Simulation summary

Compound, Space group, Theory, Result
CuAuSn, Pnma, "a learned potential, at 300 K with vibrations, on a structure that the potential relaxed and DFT didn't", MLIP atomic volume at 300 K with phonon contributions 18.15 Å3/atom
ordered Cs0.8K0.2Br, P4/mmm, r2SCAN+rVV10, volumetric mass density 4.35 g/cc; signed distance to the hull of all other phases (positive above) 16 meV atom⁻¹; cohesive energy 3.17 eV/atom